We ran DFT-r2SCAN on K₅NpO₆ (C2/m) and found that its volume of the unit cell (24 atoms) is 430.1 Å³.
We ran MACE-MPA-0 (machine-learned potential) on Fe3Co2Ni5 (P2/m) and found that its volume of the unit cell is 112.6 Å³ and its number of atoms in the cell is 10.